DFT results

We ran DFT-r2SCAN on Cu$_{2}$TiIn (#194) and found that its wavelength of the reflectance dip is 400 nm and its reflectance at the dip is 44 %.
We ran DFT-r2SCAN on Ti$_{3}$Rh$_{2}$In$_{3}$ (#189) and found that its wavelength of the reflectance dip is 390 nm and its reflectance at the dip is 47 %.
We ran DFT-r2SCAN on Sc$_{6}$MgCu$_{5}$ (#65) and found that its wavelength of the reflectance dip is 500 nm and its reflectance at the dip is 37 %.
We ran DFT-r2SCAN on Sc6Cu5 (Immm) and found that its wavelength of the reflectance dip is 460 nm and its reflectance at the dip is 33 %.
When ZrCoAl$_{5}$ (#123) is calculated with DFT-r2SCAN, the wavelength of the reflectance dip is 520 nm and the reflectance at the dip is 44 %.
When Sc$_{3}$Zr$_{2}$TiN$_{6}$ (#12) is calculated with DFT-r2SCAN, the wavelength of the reflectance dip is 520 nm and the reflectance at the dip is 6 %.
When BaYZn$_{2}$Ge$_{2}$ (#164) is calculated with DFT-r2SCAN, the wavelength of the reflectance dip is 420 nm and the reflectance at the dip is 36 %.
We ran DFT-r2SCAN on Ca$_{2}$Ru$_{2}$Si$_{2}$B (#12) and found that its wavelength of the reflectance dip is 540 nm and its reflectance at the dip is 40 %.
When Ag$_{2}$InGeS$_{4}$ (#82) is calculated with DFT-r2SCAN, the wavelength of the reflectance dip is 470 nm and the reflectance at the dip is 21 %.
When Sc$_{2}$WFe$_{3}$ (#194) is calculated with DFT-r2SCAN, the wavelength of the reflectance dip is 460 nm and the reflectance at the dip is 48 %.
When La2C2Se (C2/c) is calculated with DFT-r2SCAN, the wavelength of the reflectance dip is 480 nm and the reflectance at the dip is 13 %.
We ran DFT-r2SCAN on HoCuSi (#194) and found that its wavelength of the reflectance dip is 390 nm and its reflectance at the dip is 31 %.
We ran DFT-r2SCAN on Ti6RhSb2 (P-62m) and found that its wavelength of the reflectance dip is 470 nm and its reflectance at the dip is 47 %.
We ran DFT-r2SCAN on EuIn (#123) and found that its wavelength of the reflectance dip is 740 nm and its reflectance at the dip is 47 %.
We ran DFT-r2SCAN on MgNiAs (#129) and found that its wavelength of the reflectance dip is 710 nm and its reflectance at the dip is 24 %.
When ErAu2 (I4/mmm) is calculated with DFT-r2SCAN, the wavelength of the reflectance dip is 440 nm and the reflectance at the dip is 38 %.
We ran r2SCAN+rVV10 on Ba2PdP2 (C2/m) and found that its wavelength of the reflectance dip is 560 nm and its reflectance at the dip is 29 %.
We ran DFT-r2SCAN on Ti$_{4}$PtC$_{2}$ (#63) and found that its wavelength of the reflectance dip is 570 nm and its reflectance at the dip is 44 %.
We ran DFT-r2SCAN on Cu$_{2}$TiGa (#216) and found that its wavelength of the reflectance dip is 470 nm and its reflectance at the dip is 35 %.
When SrScAu$_{2}$ (#225) is calculated with DFT-r2SCAN, the wavelength of the reflectance dip is 460 nm and the reflectance at the dip is 42 %.
When Cr$_{2}$RhIr (#65) is calculated with DFT-r2SCAN, the wavelength of the reflectance dip is 440 nm and the reflectance at the dip is 56 %.
When Ti$_{5}$Fe$_{4}$Cu (#123) is calculated with DFT-r2SCAN, the wavelength of the reflectance dip is 510 nm and the reflectance at the dip is 50 %.
We ran DFT-r2SCAN on Hf$_{3}$Al$_{2}$ (#136) and found that its wavelength of the reflectance dip is 450 nm and its reflectance at the dip is 40 %.
When Sc$_{4}$RuInGa$_{2}$ (#166) is calculated with DFT-r2SCAN, the wavelength of the reflectance dip is 600 nm and the reflectance at the dip is 46 %.
When Sc$_{2}$Ni$_{3}$Al$_{5}$ (#36) is calculated with DFT-r2SCAN, the wavelength of the reflectance dip is 400 nm and the reflectance at the dip is 46 %.
When TiNbVZn (P4mm) is calculated with DFT-r2SCAN, the wavelength of the reflectance dip is 550 nm and the reflectance at the dip is 51 %.
We ran DFT-r2SCAN on Sc$_{2}$Mg$_{2}$Hf (#139) and found that its wavelength of the reflectance dip is 440 nm and its reflectance at the dip is 49 %.
We ran DFT-r2SCAN on La6N3SeS2 (C2/m) and found that its wavelength of the reflectance dip is 610 nm and its reflectance at the dip is 6 %.
When Ca$_{2}$LaAg$_{3}$ (#123) is calculated with DFT-r2SCAN, the wavelength of the reflectance dip is 600 nm and the reflectance at the dip is 53 %.
When BaPdIn3 (I4mm) is calculated with DFT-r2SCAN, the wavelength of the reflectance dip is 440 nm and the reflectance at the dip is 45 %.
When AgZn$_{4}$Ga (#216) is calculated with DFT-r2SCAN, the wavelength of the reflectance dip is 690 nm and the reflectance at the dip is 78 %.
We ran DFT-r2SCAN on ScRhCuZn (F-43m) and found that its wavelength of the reflectance dip is 510 nm and its reflectance at the dip is 40 %.